First-principles data

Q: What does r2SCAN give for monoclinic silicon ditelluride (SiTe2) in P21/c?
A: The cell volume V is 1232 Å³, the number of atoms in the cell is 36 and the volume per atom is 34.23 Å³.

Task: estimate the r2SCAN result for NaGaGeO4 in I-4.
Answer: cell volume V (Z = 2) 199.2 Å³

Task: estimate the MACE-MPA-0 (machine-learned potential) result for monoclinic ordered LiBSe1.5S0.5 in C2.
Answer: cell volume V (16 atoms) 276.0 Å³ and volume per atom 17.25 Å³

Q: What does r2SCAN+U give for orthorhombic MgCu3Si4O12 in Pmma?
A: The cell volume V (40 atoms) is 457.6 Å³.

Q: What does r2SCAN give for hexagonal Co3TiB2 in P6/mmm?
A: The cell volume V (Z = 1) is 57.60 Å³.

Q: What does HSE06+D3 give for rhombohedral Sb4Se3S3 in R3m?
A: The cell volume V (hexagonal axes) is 726.0 Å³ and the number of formula units Z is 3.

Task: estimate the rigid-ion Morse (force field) result for monoclinic Al4GeO8 in C2/m.
Answer: cell volume V 248.8 Å³ and number of formula units Z 2

Task: estimate the r2SCAN result for monoclinic Nb3TaP4 in Cm.
Answer: cell volume V 254.6 Å³, number of formula units Z 2 and volume per atom 15.91 Å³

Q: What does LDA give for orthorhombic ZnIrNb in Cmcm?
A: The cell volume V (12 atoms) is 182.7 Å³.

Task: estimate the r2SCAN result for monoclinic Bi3YO6 in C2.
Answer: cell volume V (80 atoms) 1358 Å³ and volume per atom 16.97 Å³

Task: estimate the r2SCAN result for orthorhombic V5Ti in Cmmm.
Answer: cell volume V (12 atoms) 171.7 Å³ and volume per atom 14.31 Å³

Q: What does PBE give for trigonal Zn3SSe2 in P3m1?
A: The cell volume V (Z = 1) is 134.0 Å³ and the volume per atom is 22.34 Å³.